crystal	symmetry	functional	wavenumber ν̃ of the most intense IR line [cm-1]	IR intensity of the most intense mode [km/mol]	total infrared intensity [km/mol]	maximum polar LO phonon wavenumber [cm-1]
C4H6NiO6	P21/c	r2SCAN+U+rVV10 and HSE06	3114	4751	10783	3220
Gd2MoO6	I41/acd	r2SCAN and HSE06	751	2147	7792	921
monoclinic K3Ho(PO4)2	P2_1/m	r2SCAN	1010	1877	8108	1133
monoclinic CaLa2PdO6	P2_1/c	r2SCAN	533	1175	8094	647
tetragonal LaYS2F2	P4mm	r2SCAN	193	932	2912	413
Ag2FeGaO4	P-3m1	r2SCAN+U and HSE06	351	2353	5167	682
monoclinic SrMgGe2O6	C2/c	r2SCAN	777	847	5735	871
orthorhombic Al5P3Se3	Pmm2	r2SCAN	433	1088	4782	486
orthorhombic Sb4Se3S3	Pmc2_1	r2SCAN+rVV10 and r2SCAN	85	1937	7415	312
NH4Co(HCO2)Cl2	C2/c	r2SCAN+U+rVV10 and HSE06	3122	1863	7647	3421
monoclinic Ca5MgSe6	C2/m	r2SCAN+rVV10 and r2SCAN	190	749	3935	279
monoclinic Ba(C2H2O4)(C2O4)·2H2O	C2/c	r2SCAN+rVV10 and r2SCAN	1972	3493	23811	3691
cubic Tb2O3	-	r2SCAN	276	1705	3960	601
rhombohedral Y3VO6	R-3	r2SCAN+U and HSE06	431	1801	8744	665
orthorhombic Ag2HgSI2	Cmc2_1	r2SCAN+rVV10 and r2SCAN	345	137	423	355
trigonal Na2SnTeO6	P-31c	r2SCAN	519	2509	4926	692